DFT results

Crystal; Symmetry; Method; Remark; Result
Mo2ReS5Se; P3m1; PBE+D3(BJ); -; "conventional cell volume 157.9 Å³; number of atoms in the cell 9"
Sr2TiHfO6; P4/mmm; DFT (PBE); -; "conventional cell volume 132.3 Å³; number of formula units Z 1"
I6NaRb2Sb; #123; WC; -; "conventional cell volume 435.4 Å³; number of formula units Z 1"
AlCdInS2Te2; #5; DFT (PBEsol); -; "conventional cell volume (Z = 2) 397.2 Å³; volume per atom 28.37 Å³"
As10P2Ru3; #2; SevenNet-l3i5 (machine-learned potential); -; "conventional cell volume 282.6 Å³; number of formula units Z 1"
Tm3O4F; R-3m; DFT (PBEsol); -; conventional cell volume (hexagonal axes, Z = 6) 594.7 Å³
SnWO5; I4mm; DFT (PBE); -; "conventional cell volume (Z = 2) 267.7 Å³; volume per atom 19.12 Å³"
MgCd4S2Te3; R3m; PET-MAD-S 1.6 (machine-learned potential); -; "conventional cell volume (hexagonal axes) 919.2 Å³; number of formula units Z 3"
MoSe2Te2W; #11; PBE+D3(BJ); -; "conventional cell volume 270.5 Å³; number of formula units Z 2"
CoPtNi2 intermetallic; #22; DFT (r2SCAN); -; "conventional cell volume 191.4 Å³; number of atoms in the cell 16; volume per atom 11.96 Å³"
Ge3Si13; Cm; PET-OMAD-S (machine-learned potential); -; "conventional cell volume 654.8 Å³; number of formula units Z 2; volume per atom 20.46 Å³"
GaSbSe2Te; #8; DFT-LDA; -; "conventional cell volume 502.1 Å³; number of atoms in the cell 20; volume per atom 25.10 Å³"
indium gallium aluminum antimonide InGaAlSb3; #156; DFT (PBE); -; "conventional cell volume 195.9 Å³; number of atoms in the cell 6; volume per atom 32.65 Å³"
GaAl4As4Sb; Imm2; DFT (r2SCAN); -; "conventional cell volume 481.9 Å³; number of formula units Z 2"
Zr3PdCu2Al3 intermetallic; #189; DFT (r2SCAN); -; conventional cell volume (Z = 1) 152.1 Å³
silver antimonide Ag3Sb; #221; DFT (r2SCAN); -; conventional cell volume (4 atoms) 77.16 Å³
FePo6Sc5; #162; hybrid DFT (HSE06); not the ground state; "conventional cell volume (12 atoms) 333.1 Å³; volume per atom 27.76 Å³"
lithium aluminate; #33; DFT (r2SCAN); -; conventional cell volume (16 atoms) 160.8 Å³
potassium bismuth hydride K2BiH; #63; DFT (r2SCAN); -; "conventional cell volume 619.2 Å³; number of atoms in the cell 16"
AgRu2(P2O7)2; P-1; DFT (r2SCAN); -; conventional cell volume (Z = 1) 258.3 Å³
tungsten digermanide; #139; mBEEF; -; "conventional cell volume 88.41 Å³; number of atoms in the cell 6"
Al2PAs; P3m1; SevenNet-0 (machine-learned potential); -; "conventional cell volume 177.1 Å³; number of formula units Z 2"
rock salt cesium fluoride; -; DFT-LDA; -; conventional cell volume (Z = 4) 195.0 Å³
magnesium scandium zirconium oxide MgSc2ZrO; #123; hybrid DFT (HSE06); -; conventional cell volume (Z = 1) 89.26 Å³
indium nickel gallium fluoride InNiGaF6; #149; DFT (r2SCAN); -; "conventional cell volume 141.0 Å³; number of atoms in the cell 9; volume per atom 15.66 Å³"
Cl2Li5N; #166; r²SCAN+D4; -; "conventional cell volume (hexagonal axes, Z = 3) 320.9 Å³; volume per atom 13.37 Å³"
TaP; P-6m2; DFT (PBEsol); -; "conventional cell volume 30.99 Å³; number of atoms in the cell 2"
CdNiSi2O6; C2/c; r²SCAN+U; -; "conventional cell volume 440.0 Å³; number of atoms in the cell 40"
C2Ge2Si3Ta; #156; GFN1-xTB (tight binding); -; conventional cell volume (Z = 1) 116.5 Å³
metacinnabar (mercury sulfide); -; PET-OMAD-S (machine-learned potential); -; conventional cell volume (Z = 4) 202.6 Å³
palladium zinc antimonide Pd6Zn5Sb; #65; DFT (r2SCAN); -; "conventional cell volume 353.8 Å³; number of atoms in the cell 24"
ordered W0.25Mo0.75SSe; #156; MACE-MPA-0+D3(BJ) (machine-learned potential); -; "conventional cell volume 228.1 Å³; number of atoms in the cell 12"